DFT results

formula; space group; case; method; result
SrTa2S5O; Cm; +1% uniaxial strain along [001]; DFT-PBEsol; "ΔE vs. the undeformed cell 0.204 meV per atom; stress along the uniaxial loading direction (positive for tension) 0.306 GPa"
In4Al2PSb5; P3m1; +3% biaxial strain in the (0001) plane; DFT-HSE06; "ΔE vs. the undeformed cell 17.80 meV per atom; average in-plane stress (tensile positive) 2.893 GPa"
ordered Zn0.5Hg0.5S; Pmn21, orthorhombic; -1.5% biaxial strain parallel to (001); PET-OMAD-S (machine-learned potential); "ΔE vs. the undeformed cell 2.145 meV per atom; average in-plane stress (tensile positive) -0.949 GPa"
LaLuCu2O2Se2; P4mm, tetragonal; +1% biaxial strain parallel to (100); DFT-PBEsol; "ΔE vs. the undeformed cell 1.702 meV per atom; average in-plane stress (tensile positive) 1.644 GPa"